Simulation summary

- sodium hexahydroaluminate [P21/c, monoclinic]: r2SCAN meta-GGA energy above the convex hull 0.0 meV atom⁻¹, cohesive energy (E_coh) 2.35 eV per atom, mass density 1.52 g/cc [measured: density = 1.45 g/cm³]